DFT results

At the DFT-PBEsol level, HfTaC2 [P4/mmm, #123] shows a volume of the conventional unit cell of 46.05 Å³, a number of formula units Z of 1 and a volume per atom of 11.51 Å³.
According to PET-OMat-S+D3(BJ) (machine-learned potential), Ga4Se4TeS [Pmm2, #25] has a conventional cell volume of 551.0 Å³ and a number of formula units Z of 2.
At the DFT-PBEsol level, MgCd2SbClI2 [Pm] shows a cell volume of 257.7 Å³ and a number of formula units Z of 1.
At the DFT-PBEsol level, ordered GaP0.5As0.5 [P4/mmm, #123] shows a unit cell volume (4 atoms) of 70.26 Å³.
At the DFT-HSE06 level, SnCd4Se5 [I-4, #82] shows a unit-cell volume of 614.4 Å³ and a number of formula units Z of 2.
According to DFT-PBE, HfSiO4 [P2, #3] has a unit-cell volume of 333.2 Å³ and a number of formula units Z of 3.
According to r2SCAN+rVV10, La6BiAs2Se3 [C2/m, #12] has a unit cell volume (24 atoms) of 718.1 Å³ and a volume per atom of 29.92 Å³.
At the r2SCAN+rVV10 level, BaRh [P63/mmc, #194] shows a unit-cell volume (8 atoms) of 282.0 Å³.